Computed values

r2SCAN+U predicts that CsNa2MnO4 (space group I-42m) has a m*_DOS (electrons) of 15 mₑ, a conduction band effective density of states Nc at 300 K of 1.5e+21 cm⁻³, an energy separation to the next conduction band of the same spin of 0.00 eV, a mh of 2.4 mₑ, a hole DOS effective mass of 3.6 mₑ and an effective valence band density of states (300 K) of 1.7e+20 cm⁻³.

PBEsol+SOC predicts that Ca3Al4Zn2 (space group P-62m) (remark: doubtful) has a D(E) averaged from about 0.2 eV below to about 0.2 eV above EF of 0.483 states/eV per atom.

r²SCAN gives Ti5MnRu4 (space group P4/mmm) an enthalpy of formation of -0.70 eV per atom.

r2SCAN+rVV10 predicts that C4H16Cl2N8NiS4 (space group I4) has a splitting between the top valence band and the next same-spin band of 0.51 eV.

r²SCAN predicts that Y2PdGa2 (space group C2/m) has a zz component of the Pd electric-field-gradient tensor in its principal axis system of 6.39 ×10²¹ V/m², a (Vxx − Vyy)/Vzz at the Pd site of 0.43, a Pd quadrupolar coupling constant CQ (absolute value) of 102 MHz and a highest-frequency Pd NQR line of 29.6 MHz.

r2SCAN+rVV10 predicts that a Co2Si(001)/LaRu2(111) stack has an ideal work of separation (W_sep) of 2.99 J m-2, a minimum interfacial distance of 2.41 angstrom and a junction contact potential of 1.94 eV.

r2SCAN+rVV10 predicts that YCuSnTe3 (space group P21/m) has a CBM effective mass of 0.28 mₑ.

r²SCAN predicts that PuHfO3 (space group Pnma) has a magnetic moment per atom of 0.00 μB/atom.